First-principles data

K2YF6 [P-62m] by r2SCAN meta-GGA → formation energy per atom -3.31 eV atom⁻¹
Sr2NiCuSb2 [P-6m2] by r²SCAN+rVV10 → interband imaginary permittivity ε″ at 0.5 eV 12, interband imaginary permittivity ε″ at 0.75 eV 18, interband imaginary permittivity ε″ at 1 eV 9.7, interband imaginary permittivity ε″ at 1.25 eV 6.8, interband imaginary permittivity ε″ at 1.5 eV 5.4, interband imaginary permittivity ε″ at 2 eV 8.0
Ba4AgSn [C2/c, monoclinic], 119Sn Mössbauer spectrum by r2SCAN meta-GGA → chemical isomer shift of tin relative to SnO2 or CaSnO3 1.97 mm/s
BiVO4 [Pbcn], Pb on Bi's site, in the growth that favours it most by r²SCAN with HSE06 band edges → charge-state 0 formation energy (E_F at the VB maximum) 1.49 eV, charge-state -1 formation energy (E_F at the VB maximum) 2.27 eV
Ga2Al3N5 [Imm2] by MS-B86bl → effective mass of electrons 0.25 m_0
silver tellurite [P21/c, monoclinic], (010) surface plane, terminated by O over Ag, from the bulk band edges by HSE06 hybrid DFT → E_vac − E_VBM 7.18 eV
SrPdAu4 [P-6m2, hexagonal] by PET-OMat-S (machine-learned potential) (remark: without LO-TO splitting) → highest optical phonon frequency at Γ 176 cm⁻¹
P42/mnm SnO2(100)/Fm-3m NaF(100) by r²SCAN+rVV10 with HSE06 band edges → valence band step from NaF to SnO2 1.82 eV, conduction band step from NaF to SnO2 -4.16 eV
NdAuAs2 [Pnma, orthorhombic] by r2SCAN meta-GGA → maximum ρλ over the transport axes 268 ×10⁻¹⁶ Ω m²
Te2Se [P63mc, hexagonal], S_Se, in the growth that favours it most by r²SCAN+rVV10 with HSE06 band edges → charge-state +2 formation energy (E_F at the VB maximum) 0.16 eV, charge-state +1 formation energy (E_F at the VB maximum) 0.86 eV, charge-state 0 formation energy (E_F at the VB maximum) 0.12 eV, charge-state -2 formation energy (E_F at the VB maximum) 2.27 eV
Fm-3m ErSb(100) on P63/m Ba4Ta2O9(0001) by r²SCAN+rVV10 with HSE06 band edges (remark: this method failed a lab check: a barrier's change between two metals on one substrate; 4f levels left out) → n-type Schottky barrier height 4.74 eV, p-type Schottky barrier height 0.86 eV
Y2NiAu3Al4 [P-4m2, tetragonal] by r2SCAN meta-GGA → formation energy per atom -0.73 eV atom⁻¹
Ba3LaBiS6 [R-3c, rhombohedral] by r²SCAN+rVV10 shifted to the HSE06 gap → long-wavelength limit of the optical refractive index n_∞ 2.48, clamped-ion dielectric permittivity ε(∞) 6.14, refractive index n (λ = 589 nm) 2.65, long-wavelength birefringence 0.113, refractive-index anisotropy at 589 nm 0.140, V-number 11
Pd6In2Sb [P-62m, hexagonal] by r2SCAN meta-GGA → EFG V_zz (In) 12.4 ×10²¹ V/m², indium electric field gradient (EFG) asymmetry parameter 0.00, magnitude of the In quadrupole coupling constant 231 MHz, highest pure quadrupole resonance frequency of indium 38.4 MHz, EFG V_zz (Sb) 11.2 ×10²¹ V/m², antimony electric field gradient (EFG) asymmetry parameter 0.00
Y2Mg4C3Se [P21/c] by r2SCAN meta-GGA → magnetization M 0.00 μ_B/atom
ScAlTeO6 [P-31c, trigonal], V_Sc by r²SCAN with HSE06 band edges → FWHM at 300 K of the luminescence from electron capture by a centre of charge -2 0.76 eV
ZrAuAl2 [P4/mmm, tetragonal], (221) surface plane by r2SCAN meta-GGA → specific surface energy 1.65 J m-2
I-42d CdSnAs2(110) with a Fm-3m Co(110) overlayer by r²SCAN+rVV10 (remark: this method failed a lab check: work of separation) → ideal work of separation 2.56 J m-2
TiFe2Pt9 [P4/mmm, tetragonal] by r²SCAN + SOC → μ_orb of Ti (spins ∥ a) 0.002 μ_B, Ti orbital moment for magnetization along the c axis -0.008 μ_B
double perovskite tricalcium tungstate, Ca 2p XPS peak, reference: calcium, in space group 225 by r2SCAN meta-GGA → binding energy E_B (E_VBM = 0) 343.74 eV, ΔBE -2.46 eV, initial-state contribution to the core-level shift -4.96 eV, final-state part of the XPS binding energy shift 2.50 eV
Ni3Ga2GeSi3 [Cm] by r2SCAN meta-GGA → formation energy per atom -0.33 eV atom⁻¹
ErPdAs [F-43m, cubic] by MS-B86bl → formation energy per atom -1.13 eV atom⁻¹
C10H10AuClN2S2 [C2/c, monoclinic] by r²SCAN+rVV10 → minimum nitrogen–hydrogen bond distance d_min 1.04 Å, minimum hydrogen–carbon bond distance d_min 1.08 Å, NN C–C separation 1.37 Å, minimum carbon–sulfur bond distance d_min 1.72 Å, minimum hydrogen–chlorine bond distance d_min 2.00 Å, minimum gold–sulfur bond distance d_min 2.29 Å
LaRuPdSi2 [I-4m2, tetragonal] by r2SCAN meta-GGA → maximum ρλ over the transport axes 20.5 ×10⁻¹⁶ Ω m²